Q: What does r²SCAN give for monoclinic MgLi₂SnSSe₃ (Cm)?
A: The mean bond length between the Li site and its 4 nearest neighbours is 2.509 Å.